First-principles data

Within r²SCAN, neutral Vac_O (site 2 of 3) in monoclinic Ni1 O5 Se2 in C2/c (32-atom cell) is found to have a calculated largest eigenvalue gap in the neighborhood of the Fermi level of 1.180 eV and a calculated energy separation between the highest filled and lowest empty states of 1.180 eV.
Zn2HfO4 in Imma was studied in mBJ, where its calculated largest eigenvalue gap in the neighborhood of the Fermi level equals 4.200 eV and its calculated energy separation between the highest filled and lowest empty states equals 4.200 eV.